Calculated properties

Calculations on PtVTe2 [P21/c] with r2SCAN+rVV10 yield a platinum 5d density of states at the Fermi energy per eV per platinum atom of 0.27, a vanadium 3d density of states at the Fermi energy per eV per vanadium atom of 0.62, a tellurium 5s density of states at the Fermi energy per eV per tellurium atom of 0.005 and a tellurium 5p density of states at the Fermi energy per eV per tellurium atom of 0.22.

With DFT (r2SCAN), we obtain for the niobium silicide Nb5Si4 [#92] a niobium 4d density of states at the Fermi energy per eV per niobium atom of 0.90 and a silicon 3p density of states at the Fermi energy per eV per silicon atom of 0.11.

With DFT (r2SCAN), we obtain for the Ba-Zn-Ga compound BaZnGa2 [#166] a barium 5d density of states at the Fermi energy per eV per barium atom of 0.82, a zinc 3d density of states at the Fermi energy per eV per zinc atom of 0.010, a gallium 4s density of states at the Fermi energy per eV per gallium atom of 0.027 and a gallium 4p density of states at the Fermi energy per eV per gallium atom of 0.39.

With DFT (r2SCAN), we obtain for La2Ir2Cu [Immm] a lanthanum 5d density of states at the Fermi energy per eV per lanthanum atom of 0.53, a lanthanum 4f density of states at the Fermi energy per eV per lanthanum atom of 0.065, an iridium 5d density of states at the Fermi energy per eV per iridium atom of 0.35 and a copper 3d density of states at the Fermi energy per eV per copper atom of 0.16.

With DFT (r2SCAN), we obtain for the barium palladium indium arsenide Ba2Pd6InAs [#166] a barium 5d density of states at the Fermi energy per eV per barium atom of 0.081, a palladium 4d density of states at the Fermi energy per eV per palladium atom of 0.15, an indium 5s density of states at the Fermi energy per eV per indium atom of 0.002, an indium 5p density of states at the Fermi energy per eV per indium atom of 0.085, an arsenic 4s density of states at the Fermi energy per eV per arsenic atom of 0.002 and an arsenic 4p density of states at the Fermi energy per eV per arsenic atom of 0.29.

With DFT (r2SCAN), we obtain for the Hf-Ti-In compound Hf3Ti2In4 [#12] a hafnium 5d density of states at the Fermi energy per eV per hafnium atom of 0.73, a titanium 3d density of states at the Fermi energy per eV per titanium atom of 0.67, an indium 5s density of states at the Fermi energy per eV per indium atom of 0.018 and an indium 5p density of states at the Fermi energy per eV per indium atom of 0.17.

Calculations on the Hf-Ti-Ru compound HfTi2Ru3 [#123] with DFT (r2SCAN) yield a hafnium 5d density of states at the Fermi energy per eV per hafnium atom of 0.17, a titanium 3d density of states at the Fermi energy per eV per titanium atom of 0.26 and a ruthenium 4d density of states at the Fermi energy per eV per ruthenium atom of 0.11.

Calculations on the Sc-Mg-Au compound Sc4MgAu5 [#123] with DFT (r2SCAN) yield a scandium 3d density of states at the Fermi energy per eV per scandium atom of 0.79 and a gold 5d density of states at the Fermi energy per eV per gold atom of 0.086.

With DFT (r2SCAN), we obtain for the lithium uranium titanium sulfide LiUTiS4 [#74] a uranium 6d density of states at the Fermi energy per eV per uranium atom of 0.14, a uranium 5f density of states at the Fermi energy per eV per uranium atom of 0.86, a titanium 3d density of states at the Fermi energy per eV per titanium atom of 1.95 and a sulfur 3p density of states at the Fermi energy per eV per sulfur atom of 0.056.

With DFT (r2SCAN), we obtain for Y2Hf2Sn2N [I4/mmm] an yttrium 4d density of states at the Fermi energy per eV per yttrium atom of 1.19, a hafnium 5d density of states at the Fermi energy per eV per hafnium atom of 0.82, a tin 5s density of states at the Fermi energy per eV per tin atom of 0.008, a tin 5p density of states at the Fermi energy per eV per tin atom of 0.25 and a nitrogen 2p density of states at the Fermi energy per eV per nitrogen atom of 0.10.

Calculations on ZrPd5Sn [P4/mmm] with DFT (r2SCAN) yield a zirconium 4d density of states at the Fermi energy per eV per zirconium atom of 0.31, a palladium 4d density of states at the Fermi energy per eV per palladium atom of 0.12, a tin 5s density of states at the Fermi energy per eV per tin atom of 0.11 and a tin 5p density of states at the Fermi energy per eV per tin atom of 0.46.

With DFT (r2SCAN), we obtain for the palladium zinc silicide Pd8Zn2Si [#71] a palladium 4d density of states at the Fermi energy per eV per palladium atom of 0.24, a zinc 3d density of states at the Fermi energy per eV per zinc atom of 0.008 and a silicon 3p density of states at the Fermi energy per eV per silicon atom of 0.37.